DFT results

Q: What does r2SCAN meta-GGA give for Ir8Rh2Ta [C2/m]?
A: The mean imaginary part of the interband dielectric function from 800 to 2500 nm is 98.